When K$_2$GeSeTe (P2$_1$/m) is calculated with PBEsol, the K$_0$ is 16 GPa.

When Cs$_2$WCl$_2$F$_4$ (C2/m) is calculated with r2SCAN+U+rVV10, the E_above_hull is 4 meV/atom and the ρ is 4.77 g/cm³.